Simulation summary

Compound  Space group  Method  Remark  Result
hafnium gallium antimonide (HfGa31Sb32)  P-43m  r2SCAN+rVV10  the magnetic order is undecided  magnetic moment 0.96 μB/formula unit
Li2PaI6  P-31c  r2SCAN+rVV10  -  net magnetisation per formula unit 0.00 μ_B